Computed values

Crystal, Symmetry, Case, Method, Remark, E − EFM (reference started ferromagnetic) [meV per Fe atom]
Fe-Pt-Al compound Fe2Pt3Al, Cmmm, treated as non-magnetic, r2SCAN, doubtful: it includes the strain energy of another functional's geometry, 1530